GGA-PBEsol run on Bi3SeS3 [P21/m], Cl atom occupying a Se lattice site, 1 in 4 (remark: doubtful) finished: density of states within about 0.4 eV of the Fermi level = 0.253 states/eV per atom
r2SCAN meta-GGA run on ScPtSi [P-62m] finished: mean Bader basin volume (Sc) = 10.5 Å³, mean Bader basin volume (Pt) = 22.5 Å³, mean Bader basin volume (Si) = 15.6 Å³
r2SCAN meta-GGA run on Fe5Co24 [I-43m] finished: net magnetic moment = 2.00 μB per atom
r2SCAN + SOC run on Cu3PSe2S2 [Pmn21], holes in the valence band (remark: The undoped crystal's own electrons and holes change the coefficient by 10 μV/K or more up to 10¹⁹ per cm³ at 900 K, and the second set's often at heavier doping and lower temperature too. Those values hang on the gap, and on giving electrons and holes the same relaxation time. r2SCAN usually makes a gap too narrow. HSE06 gives these bands a gap of 1.56 eV) finished: Seebeck coefficient at 900 K (doping 1e+18 per cm³) = 110 μV/K, Seebeck coefficient at 900 K (doping 1e+19 per cm³) = 490 μV/K, Seebeck coefficient at 900 K (doping 1e+20 per cm³) = 332 μV/K, Seebeck coefficient at 900 K (doping 1e+21 per cm³) = 158 μV/K
r2SCAN with HSE06 band edges run on ZnBe2S3 [Fdd2], Pm atom occupying a Zn lattice site, in the growth that favours it most (remark: further charges may be stable) finished: formation energy with Fermi level at valence band top (charge +1) = 0.40 eV, formation energy with Fermi level at valence band top (charge 0) = 3.60 eV, formation energy with Fermi level at valence band top (charge -1) = 7.90 eV, formation energy with Fermi level at valence band top (charge -2) = 12.37 eV
r2SCAN meta-GGA run on Na2CaP4O12 [P4/nbm], at 300 K finished: frequency below which heat is carried (50%) = 74 cm-1
r2SCAN meta-GGA run on Sr2Ni3RhSn4 [P-4m2] finished: permittivity at 633 nm (ε1) = -5.6, permittivity at 633 nm (ε2) = 11
r2SCAN meta-GGA run on KSmP2S7 [P21/c] finished: hole mass (along c) = 2.2 m_e, hole mass (along b) = 3.6 m_e, hole mass (along a) = 15 m_e